Simulation summary

* Ca$_2$CdP$_2$ [#36]: DFT (r2SCAN) elastic stiffness constant C$_{11}$ 129 GPa, elastic stiffness constant C$_{12}$ 35.3 GPa, elastic stiffness constant C$_{13}$ 30.5 GPa, elastic stiffness constant C$_{22}$ 97.0 GPa, elastic stiffness constant C$_{23}$ 36.1 GPa, elastic stiffness constant C$_{33}$ 65.9 GPa
* Ge$_2$PV$_6$ [#189]: DFT (r2SCAN) elastic stiffness constant C$_{11}$ 231 GPa, elastic stiffness constant C$_{12}$ 97.4 GPa, elastic stiffness constant C$_{13}$ 56.7 GPa, elastic stiffness constant C$_{33}$ 224 GPa, elastic stiffness constant C$_{44}$ 98.9 GPa